Calculated properties

Crystal, Space group, Case, Functional, Result
orthorhombic Ca3AlAs3, "Pnma, no. 62", 300 K, r2SCAN meta-GGA, median speed (heat carriers along the worst direction) 2.1 km/s; median lifetime (heat carriers along the worst direction) 8.7 ps
trigonal Zr2N2S, "P-3m1, no. 164", 600 K, r2SCAN meta-GGA, median speed (heat carriers along the worst direction) 2.4 km/s; median lifetime (heat carriers along the worst direction) 5.4 ps
SrMnSeO6, P312, at 600 K, r²SCAN+U, median speed (heat carriers along the best direction) 2.4 km/s; median lifetime (heat carriers along the best direction) 4.4 ps
YPaS4, C2/m, at 300 K, r²SCAN+rVV10, median speed (heat carriers along the worst direction) 1.4 km/s; median lifetime (heat carriers along the worst direction) 37 ps